Cu$_2$TiTe$_3$ (C2/m, no. 12) | r²SCAN | mean screening shift of the Te 3d5/2 core level 0.65 eV